First-principles data

crystal  space group  functional  remark  largest principal hole effective mass (HSE06) [m0]
monoclinic K₆NaMg₇H₈F₁₃  Cm  HSE06 hybrid DFT  or more  50